Computed values

| formula | space group | theory | remark | result |
|---|---|---|---|---|
| PuRb3Sb2Te6 | C2/m | r2SCAN+rVV10 shifted to the HSE06 gap | - | theoretical absorption onset relative to the band gap 0.23 eV; direct absorption onset at α = 10 μm⁻¹ 2.71 eV; α_dir(589 nm) 0.69 per μm; theoretical maximum power conversion efficiency of a 0.5 μm thick solar cell from direct absorption 18.3 % |
| FeLuCsS3 | Cmcm | r2SCAN+rVV10 shifted to the HSE06 gap | - | theoretical absorption onset relative to the band gap 0.00 eV; direct absorption onset at α = 10 μm⁻¹ 2.07 eV; theoretical maximum power conversion efficiency of a 0.5 μm thick solar cell from direct absorption 21.9 % |
| Pu3URb3S8 | R-3m | r2SCAN+rVV10 shifted to the HSE06 gap | - | theoretical absorption onset relative to the band gap 0.06 eV; direct absorption onset at α = 10 μm⁻¹ 2.67 eV; α_dir(589 nm) 0.00 per μm; theoretical maximum power conversion efficiency of a 0.5 μm thick solar cell from direct absorption 16.6 % |
| Sc2CaSe4 | P2/m | r2SCAN+rVV10 shifted to the HSE06 gap | - | theoretical absorption onset relative to the band gap 1.11 eV; direct absorption onset at α = 10 μm⁻¹ 2.88 eV; α_dir(589 nm) 0.083 per μm; theoretical maximum power conversion efficiency of a 0.5 μm thick solar cell from direct absorption 6.8 % |
| C12H8Cl2N2O5 | P-1 | r2SCAN+rVV10 shifted to the HSE06 gap | - | theoretical absorption onset relative to the band gap 0.97 eV; direct absorption onset at α = 10 μm⁻¹ 3.46 eV; α_dir(589 nm) 0.00 per μm; theoretical maximum power conversion efficiency of a 0.5 μm thick solar cell from direct absorption 3.0 % |
| Sn2MnBa3O9 | P-3m1 | r2SCAN+U shifted to the HSE06 gap | - | theoretical absorption onset relative to the band gap 0.55 eV; direct absorption onset at α = 10 μm⁻¹ 2.98 eV; α_dir(589 nm) 0.00 per μm; theoretical maximum power conversion efficiency of a 0.5 μm thick solar cell from direct absorption 8.5 % |
| HfCu2Te3 | C2/m | r2SCAN shifted to the HSE06 gap | - | theoretical absorption onset relative to the band gap 0.24 eV; direct absorption onset at α = 10 μm⁻¹ 1.61 eV; α_dir(589 nm) 23 per μm; theoretical maximum power conversion efficiency of a 0.5 μm thick solar cell from direct absorption 14.0 % |
| UCaLiS4 | Imma | r2SCAN+rVV10 shifted to the HSE06 gap | - | theoretical absorption onset relative to the band gap 0.60 eV; direct absorption onset at α = 10 μm⁻¹ 3.41 eV; α_dir(589 nm) 0.00 per μm; theoretical maximum power conversion efficiency of a 0.5 μm thick solar cell from direct absorption 4.6 % |
| Na2Mn2TiS6 | C2/m | r2SCAN shifted to the HSE06 gap | - | theoretical absorption onset relative to the band gap 0.15 eV; direct absorption onset at α = 10 μm⁻¹ 1.50 eV; α_dir(589 nm) 22 per μm; theoretical maximum power conversion efficiency of a 0.5 μm thick solar cell from direct absorption 28.2 % |
| Rb2NaGaAs2 | Ibam | r2SCAN+rVV10 shifted to the HSE06 gap | - | theoretical absorption onset relative to the band gap 0.18 eV; direct absorption onset at α = 10 μm⁻¹ 2.30 eV; α_dir(589 nm) 4.8 per μm; theoretical maximum power conversion efficiency of a 0.5 μm thick solar cell from direct absorption 25.5 % |
| NbO2I | Pnma | r2SCAN+rVV10 shifted to the HSE06 gap | - | theoretical absorption onset relative to the band gap 0.24 eV; direct absorption onset at α = 10 μm⁻¹ 2.70 eV; α_dir(589 nm) 6.3 per μm; theoretical maximum power conversion efficiency of a 0.5 μm thick solar cell from direct absorption 20.7 % |
| Ba6Rb2Sb5HO | I4/mcm | r2SCAN+rVV10 shifted to the HSE06 gap | - | theoretical absorption onset relative to the band gap 0.17 eV; direct absorption onset at α = 10 μm⁻¹ 2.45 eV; α_dir(589 nm) 6.4 per μm; theoretical maximum power conversion efficiency of a 0.5 μm thick solar cell from direct absorption 24.8 % |
| ZnMnTe2 | R3m | r2SCAN+rVV10 shifted to the HSE06 gap | - | theoretical absorption onset relative to the band gap 0.14 eV; direct absorption onset at α = 10 μm⁻¹ 3.05 eV; α_dir(589 nm) 0.00 per μm; theoretical maximum power conversion efficiency of a 0.5 μm thick solar cell from direct absorption 13.0 % |
| TlCuVCl5 | C2/c | r2SCAN+U+rVV10 shifted to the HSE06 gap | - | theoretical absorption onset relative to the band gap 0.02 eV; direct absorption onset at α = 10 μm⁻¹ 1.85 eV; α_dir(589 nm) 43 per μm; theoretical maximum power conversion efficiency of a 0.5 μm thick solar cell from direct absorption 26.6 % |
| HgGeI2 | R3m | r2SCAN+rVV10 shifted to the HSE06 gap | - | theoretical absorption onset relative to the band gap 0.23 eV; direct absorption onset at α = 10 μm⁻¹ 2.85 eV; α_dir(589 nm) 0.00 per μm; theoretical maximum power conversion efficiency of a 0.5 μm thick solar cell from direct absorption 12.1 % |
| PmTl3Sb2S6 | C2/m | r2SCAN+rVV10 shifted to the HSE06 gap | 4f levels left out | theoretical absorption onset relative to the band gap 0.29 eV; direct absorption onset at α = 10 μm⁻¹ 2.04 eV; α_dir(589 nm) 13 per μm; theoretical maximum power conversion efficiency of a 0.5 μm thick solar cell from direct absorption 25.6 % |
| RuGaSbO6 | P42nm | r2SCAN shifted to the HSE06 gap | - | theoretical absorption onset relative to the band gap 0.36 eV; direct absorption onset at α = 10 μm⁻¹ 3.29 eV; α_dir(589 nm) 0.00 per μm; theoretical maximum power conversion efficiency of a 0.5 μm thick solar cell from direct absorption 8.7 % |
| UY3Na4Te8 | R-3m | r2SCAN+rVV10 shifted to the HSE06 gap | - | theoretical absorption onset relative to the band gap 0.03 eV; direct absorption onset at α = 10 μm⁻¹ 3.52 eV; α_dir(589 nm) 3.1 per μm; theoretical maximum power conversion efficiency of a 0.5 μm thick solar cell from direct absorption 29.3 % |
| CrNaBr4 | C2/m | r2SCAN+U+rVV10 shifted to the HSE06 gap | - | theoretical absorption onset relative to the band gap 0.60 eV; direct absorption onset at α = 10 μm⁻¹ 3.07 eV; α_dir(589 nm) 0.00 per μm; theoretical maximum power conversion efficiency of a 0.5 μm thick solar cell from direct absorption 5.7 % |
| SrYCuTe2S | Cmcm | r2SCAN+rVV10 shifted to the HSE06 gap | - | theoretical absorption onset relative to the band gap 0.54 eV; direct absorption onset at α = 10 μm⁻¹ 2.92 eV; α_dir(589 nm) 2.8 per μm; theoretical maximum power conversion efficiency of a 0.5 μm thick solar cell from direct absorption 16.2 % |
| Ca4GeN4 | P-1 | r2SCAN shifted to the HSE06 gap | - | theoretical absorption onset relative to the band gap 0.21 eV; direct absorption onset at α = 10 μm⁻¹ 3.32 eV; α_dir(589 nm) 0.00 per μm; theoretical maximum power conversion efficiency of a 0.5 μm thick solar cell from direct absorption 7.8 % |
| RuCuLiF6 | Pc | r2SCAN shifted to the HSE06 gap | - | theoretical absorption onset relative to the band gap 0.00 eV; direct absorption onset at α = 10 μm⁻¹ 2.22 eV; α_dir(589 nm) 0.00 per μm; theoretical maximum power conversion efficiency of a 0.5 μm thick solar cell from direct absorption 18.9 % |
| BiAl2Sb | I-42d | r2SCAN shifted to the HSE06 gap + spin-orbit coupling | - | theoretical absorption onset relative to the band gap 0.16 eV; direct absorption onset at α = 10 μm⁻¹ 1.94 eV; α_dir(589 nm) 25 per μm; theoretical maximum power conversion efficiency of a 0.5 μm thick solar cell from direct absorption 24.8 % |
| C16H9NO2S | P-1 | r2SCAN+rVV10 shifted to the HSE06 gap | - | theoretical absorption onset relative to the band gap 0.10 eV; direct absorption onset at α = 10 μm⁻¹ 3.09 eV; α_dir(589 nm) 0.00 per μm; theoretical maximum power conversion efficiency of a 0.5 μm thick solar cell from direct absorption 3.7 % |